orthorhombic ordered MgTe0.75S0.25 (Pmn21, No. 31), holes
functional: r²SCAN+SOC
peak τ-scaled power factor σS²/τ at 300 K: 8.0 ×10¹⁰ W/(m K² s)
peak τ-scaled power factor σS²/τ at 600 K: 18 ×10¹⁰ W/(m K² s)
peak τ-scaled power factor σS²/τ at 900 K: 22 ×10¹⁰ W/(m K² s)

rhombohedral Ti3TaS8 (R-3m, No. 166)
functional: r²SCAN+rVV10
calculated E_gap with SO coupling: 0.00 eV

P-3m1 La2O2S(0001) on P43212 Y2Ge2O7(100)
functional: r²SCAN+rVV10
work of separation: 1.44 J/m²
shortest distance across the interface: 1.74 Å
interfacial dipole: -0.09 eV

monoclinic Ba2Ca(BO3)2 (C2/m, No. 12), antisite calcium on the barium sublattice (Ca_Ba)
functional: r²SCAN with HSE06 band edges
number of unpaired spins in charge state +1: 1
number of unpaired spins in charge state 0: 0.00
number of unpaired spins in charge state -2: 0.00

Mg4CdS5 (I-4m2), at 600 K
functional: DFT-r2SCAN
ω at 50% κ_ph accumulation (100 nm grains): 100 cm⁻¹
ω at 90% κ_ph accumulation (100 nm grains): 187 cm⁻¹

orthorhombic Zn2TaN3 (Cmc21, No. 36)
functional: DFT-r2SCAN
lattice constant a: 9.815 Å
b-axis lattice constant: 5.743 Å
c lattice constant: 5.387 Å
calculated density: 7.738 g/cc
⟨d_NN⟩: 1.962 Å
average distance d_avg from Zn to the 4 nearest atoms: 2.054 Å

La3CuO6 (P2/m)
functional: DFT-PBEsol
remark: without LO-TO splitting
highest-frequency Γ mode without LO–TO splitting: 603 cm⁻¹

rhombohedral Hf2Mn3Ga (R-3m, No. 166)
functional: PET-OMat-S (machine-learned potential)
remark: without LO-TO splitting
highest-frequency Γ mode without LO–TO splitting: 336 cm⁻¹